* orthorhombic Ti4AlN2 in #63: anisotropic Eliashberg theory in r2SCAN anisotropic Eliashberg Tc (r2SCAN) 0.2 K
* monoclinic Na2Ca3B5O8(SO4)2(OH)2Cl in #15, vacancy on the Na sublattice (VNa): r2SCAN with HSE06 band edges (remark: further charges may be stable) ZPL (e⁻ capture at q = 0) 5.55 eV, relaxation energy E_rel (electron capture, initial charge 0) 1.58 eV, average vibrational quantum for electron capture by a centre of charge 0 123 meV, classical NMP barrier (e⁻ capture, initial charge state 0) 2.50 eV, luminescence band maximum for radiative capture of an electron by the defect with charge 0 3.97 eV, PL FWHM (300 K, electron capture, initial charge 0) 1.05 eV
* Y6ZnGe2S14 in P3: HSE06 ε_inf 6.43, refractive index 2.54, birefringence 0.039, normal-incidence reflectance below the band gap 0.189, high-frequency polarizability α∞ 74.9 Å³ per formula unit
* HfTa5B4 in P4/m: r2SCAN occupation n_5d per Hf atom 3.1, occupied Hf 5d band centre relative to EF -2.13 eV, occupation n_5d per Ta atom 3.9, occupied Ta 5d band centre relative to EF -2.51 eV, occupation n_2p per B atom 2.6, occupied B 2p band centre relative to EF -3.52 eV
* tetragonal MoO(PO4) in #85: r2SCAN+U bulk modulus K 54 GPa
* P-1 Ca2V2O7(101) on Pca21 HfO2(100), fit 2: r2SCAN+rVV10 work of separation W_sep 1.19 J m-2, shortest nearest-neighbor distance across the interface 1.93 Å, dipole potential step across the interface -1.38 eV
* rhombohedral barium manganese carbonate (BaMn(CO3)2) in #148, (10-14) facet, terminated by O over O and O: r2SCAN+U azimuthally averaged tensile surface stress 1.0 N/m
* monoclinic AgTiVO5 in #15: r2SCAN crystal density 4.73 g/cc